Calculated properties

Q: What does r2SCAN meta-GGA give for Li3Sc2US6 (C2/m)?
A: The energy of formation is -1.91 eV/atom.

Task: estimate the DFT (PBEsol) result for a neutral Cd antisite on the Te site (site 1 of 6) in Cd3Hg2ZnTe6 (No. 6) (cell size N_atoms = 24).
Answer: calculated gap between filled and empty levels 0.172 eV

Task: estimate the r2SCAN+rVV10 result for a (111)-oriented C24H32CuN4O6 surface (No. 2) (top layer H, then half a layer of H, C (out of CH), C (out of CH), H, half a layer of C, C, H, H (out of CH), H (out of CH), C, CO, half a layer of H and C2H3ON, from the bulk band edges).
Answer: surface electron affinity 3.54 eV

Q: What does optB86b-vdW give for NdGaO3 (Pnma) (remark: 4f levels left out)?
A: The calculated band gap is 3.68 eV.
Experimentally, it has a band gap of 3.8 eV (single crystal).

Q: What does r2SCAN meta-GGA give for BaSn2O3 (No. 34)?
A: The mean Bader basin volume (Ba) is 26.6 Å³, the mean Bader basin volume (Sn) is 26.5 Å³ and the mean Bader basin volume (O) is 16.3 Å³.

Q: What does HSE06 hybrid DFT give for Ba2Ag (I4/mcm)?
A: The lowest optical phonon at the zone centre (negative if imaginary) is 17.39 cm⁻¹.

Q: What does r2SCAN+rVV10 give for Ta12WO33 (No. 5)?
A: The net moment is 0.00 μB/atom.

Q: What does HSE06 + SOC give for holes in HgCd2SeS2 (Cmc21)?
A: The highest power factor over relaxation time (with a coefficient of at least 100 microvolt per K, 300 K) is 6.2 ×10¹⁰ W/(m K² s).